DFT results

Crystal; Case; Theory; Surface ionization energy [eV]
beta-Ga2O3 (001); 11.3 Å film; PBEsol; 6.8
antifluorite Li2Se (110); 17.0 Å film; MS2; 5.4